First-principles data

Crystal, Symmetry, Theory, Result, measured
YAg2Ga2, I4/mmm, r2SCAN, shear modulus μ 30.9 GPa; elastic modulus 83.1 GPa; Poisson coefficient 0.35; theoretical density 7.54 g/cm³; bulk modulus (K) 90.6 GPa; AU 0.29, -
FeCH₃PO₃·H₂O, P2₁, r2SCAN+rVV10, shear modulus μ 10.1 GPa; elastic modulus 26.6 GPa; Poisson coefficient 0.31; theoretical density 2.41 g/cm³; bulk modulus (K) 19.4 GPa; AU 4.1, -
Rb2KAlF6, Fm-3m, r2SCAN, shear modulus μ 21.7 GPa; elastic modulus 56.2 GPa; Poisson coefficient 0.29; theoretical density 3.60 g/cm³; bulk modulus (K) 45.2 GPa; AU 1.1, "density = 3.554 g/cm³ (elpasolite, single crystal, 293 K, X-ray density, single-crystal X-ray diffraction)"
Au₆Sn₂Sb, C2/m, r2SCAN, shear modulus μ 12.3 GPa; elastic modulus 35.3 GPa; Poisson coefficient 0.43; theoretical density 13.8 g/cm³; bulk modulus (K) 80.7 GPa; AU 1.6, -
HfCuZn, P-62m, r2SCAN, shear modulus μ 65.4 GPa; elastic modulus 170 GPa; Poisson coefficient 0.30; theoretical density 10.9 g/cm³; bulk modulus (K) 140 GPa; AU 1.6, -
WSb₂S, C2/m, r2SCAN, shear modulus μ 33.7 GPa; elastic modulus 84.0 GPa; Poisson coefficient 0.25; theoretical density 7.84 g/cm³; bulk modulus (K) 50.8 GPa; AU 1.8, -
FeCoSi, C2/m, r2SCAN, shear modulus μ 100 GPa, -
Cs2Mo7O22, C2/c, r2SCAN, shear modulus μ 16.1 GPa; elastic modulus 39.2 GPa; Poisson coefficient 0.22; theoretical density 4.37 g/cm³; bulk modulus (K) 17.9 GPa; AU 3.3, -